DFT results

LuMn6Ge6 (space group P6/mmm) by r2SCAN → magnetic moment 0.00 μB per formula unit